First-principles data

Crystal; Symmetry; Theory; Result
pyrite-type MnSe2; -; r2SCANh; "unit cell volume 266.9 Å³; number of formula units Z 4"
Al3BAs4; Amm2, no. 38; MACE-MPA-0+D3(BJ) (machine-learned potential); "volume of the unit cell (16 atoms) 328.6 Å³; volume per atom 20.54 Å³"
Mn4FePt5; Pmmm, no. 47; DFT-r2SCAN; "unit cell volume 145.9 Å³; number of formula units Z 1"
Mn3Al2B2; Cmmm, no. 65; DFT-r2SCAN; "conventional cell volume 152.9 Å³; number of formula units Z 2"
Zr4Ag3AuZn8; Imm2, no. 44; DFT-PBEsol; "unit cell volume 530.2 Å³; number of formula units Z 2"
In5GaAs6; P31m, no. 157; DFT-PBEsol; "cell volume 326.4 Å³; number of formula units Z 1"
SrPd3H; Pm-3m, no. 221; DFT-r2SCAN; unit cell volume (5 atoms) 75.70 Å³
LaHgHfAs3; P21/m, no. 11; DFT-HSE06; volume of the conventional unit cell (12 atoms) 280.3 Å³